DFT results

DFT (r2SCAN) predicts that BeO in P63/m has an unsigned quadrupole coupling constant (QCC) of O of 1.02 MHz and a max. NQR freq. (O) of 0.295 MHz.
r2SCAN+rVV10 gives PrScO3(101) (Pnma) covered by YSi2(001) (I41/amd) a minimum interfacial distance of 1.66 Å and an interfacial dipole shift of 2.05 eV.
r2SCAN+rVV10 shifted to the HSE06 gap predicts that Cs3AsO3 in P213 has a n_∞ of 1.81, a high-frequency dielectric constant of 3.27, a n at 589 nm of 1.85, an Abbe number V_d of 25, an optical absorption edge at 1 μm⁻¹ (direct transitions only) of 4.51 eV and a calculated optical absorption onset relative to E_g of 0.14 eV.
r2SCAN+rVV10 gives LuHBr2 in P63/mmc a directional harmonic mean hole mass ⟨1/m_h*⟩⁻¹ of 1.261 m_e.